formula & space group & method & principal EFG component V$_{zz}$ at the Ge site [×10²¹ V/m²] & EFG asymmetry parameter η at the Ge site & absolute value of eQV_zz/h at the germanium nucleus [MHz] & Ge NQR frequency ν$_{NQR}$ (highest line) [MHz] \\
\hline
Fe$_5$Ge & P$\bar{3}$m1 & r²SCAN & -0.18 & 0.00 & 0.851 & 0.142 \\